Computed values

Crystal & Space group & Functional & Net moment [μB/formula unit] \\
\hline
AgCuMgSiTe$_{4}$ & I$\bar{4}$ & r2SCAN+rVV10 & 0.00 \\
sulvanite-type Cu3TaSe4 & P-43m & r²SCAN & 0.00 \\
Ni7CuSi4 & Pm & r²SCAN & 0.00 \\
Zr$_{2}$Te$_{3}$Cl$_{4}$ & P1 & r2SCAN+rVV10 & 0.00 \\